Cs₂KRuO₄ (space group I-4) by DFT-r2SCAN -> separation of the two highest valence bands in the VBM spin channel 0.08 eV
K2ScUTe4 (space group P2/m) by r²SCAN+rVV10 -> separation of the two highest valence bands in the VBM spin channel 0.07 eV
K₃Sr₂US₆ (space group C2/m) by r²SCAN+rVV10 -> separation of the two highest valence bands in the VBM spin channel 0.56 eV, energy offset to the valence-band maximum of the other spin channel 0.62 eV
Sr₂CuRh₃O₈ (space group Cm) by DFT-r2SCAN -> separation of the two highest valence bands in the VBM spin channel 0.00 eV